Simulation summary

Q: What does r²SCAN+U+rVV10 give for the gadolinium vanadium oxide GdV2O4 [Fddd]?
A: The volume of the conventional unit cell is 637.8 Å³ and the number of atoms in the cell is 56.